Simulation summary

At the DFT-r2SCAN level, WMnPt14 (P4/mmm) shows a states at Fermi level with spin-orbit coupling of 0.95 per eV per atom and a cohesive energy with spin-orbit coupling of 5.40 eV/atom.
At the DFT-r2SCAN level, AcNiGa2 (Cmmm) shows a states at Fermi level with spin-orbit coupling of 0.65 per eV per atom.
According to r²SCAN+rVV10, Bi4Ca2Zn3 (Cmce) has a states at Fermi level with spin-orbit coupling of 0.34 per eV per atom.
According to DFT-r2SCAN, AgScSn (F-43m) has a states at Fermi level with spin-orbit coupling of 0.13 per eV per atom.
At the DFT-r2SCAN level, RhPt2Al4 (R-3m) shows a states at Fermi level with spin-orbit coupling of 0.13 per eV per atom and a cohesive energy with spin-orbit coupling of 5.38 eV/atom.
At the DFT-r2SCAN level, HfFeB3 (Cmcm) shows a states at Fermi level with spin-orbit coupling of 0.20 per eV per atom and a cohesive energy with spin-orbit coupling of 6.49 eV/atom.
At the DFT-r2SCAN level, Bi2P2PdPt7 (I4/mmm) shows a states at Fermi level with spin-orbit coupling of 0.54 per eV per atom.
According to DFT-r2SCAN, L12 LaPb3 (Pm-3m) has a states at Fermi level with spin-orbit coupling of 0.94 per eV per atom.